Simulation summary

We ran DFT (PBEsol) on monoclinic Ir7Ni3 [C2/m, no. 12] (remark: doubtful) and found that its total spin moment per formula unit is 0.99 μB. We ran r2SCAN+U on monoclinic BaFe2O4 (barium monoferrite) [P2_1, no. 4] and found that its total spin moment per formula unit is 0.00 μB. We ran r2SCAN meta-GGA on cubic LiRu2Si [Fm-3m, no. 225] and found that its total spin moment per formula unit is 0.00 μB. When monoclinic NdSnSb3 [C2/m, no. 12] is calculated with r2SCAN+rVV10 (remark: 4f moments left out), the total spin moment per formula unit is 0.00 μB. We ran r2SCAN meta-GGA on monoclinic MnFe3Ga [P2_1/m, no. 11] and found that its total spin moment per formula unit is 11.12 μB. We ran r2SCAN meta-GGA on orthorhombic TiPdAu2 [Pmmn, no. 59] and found that its total spin moment per formula unit is 0.00 μB. We ran r2SCAN meta-GGA on tetragonal HfCu2Al5 [I4/mmm, no. 139] and found that its total spin moment per formula unit is 0.00 μB. We ran r2SCAN meta-GGA on triclinic Ni6Pt5 [P1, no. 1] and found that its total spin moment per formula unit is 6.97 μB. We ran r2SCAN meta-GGA on tetragonal Nb2HgZn2Al2Si2 [I4/mmm, no. 139] and found that its total spin moment per formula unit is 0.00 μB. We ran r2SCAN meta-GGA on trigonal TiAg [P-3m1, no. 164] and found that its total spin moment per formula unit is 0.00 μB. We ran r2SCAN meta-GGA on rhombohedral CdFeO3 [R3, no. 146] and found that its total spin moment per formula unit is 1.0 μB. We ran DFT (PBE) on tetragonal CoAgCuAl [I-4m2, no. 119] and found that its total spin moment per formula unit is 0.00 μB.